Calculated properties

r2SCAN gives SnTaTi (I4/mmm) an energy above the ground-state hull of 44 meV/atom, an E_coh per atom of 5.53 eV atom⁻¹, an electronic density of states at the Fermi level N(EF) of 0.51 per eV per atom, an unrenormalised electronic heat capacity coefficient of 3.60 mJ/(mol K²), a crystallographic density Dx of 9.88 g/cm³ and a ΔHf (incl. SOC) of -0.232 eV atom⁻¹.
r2SCAN predicts that Ca2Ru2SiSn (P4mm) has an energy above the ground-state hull of 70 meV/atom, an E_coh per atom of 4.69 eV atom⁻¹, an electronic density of states at the Fermi level N(EF) of 0.34 per eV per atom, an unrenormalised electronic heat capacity coefficient of 4.86 mJ/(mol K²), a crystallographic density Dx of 5.40 g/cm³ and a ΔHf (incl. SOC) of -0.573 eV atom⁻¹.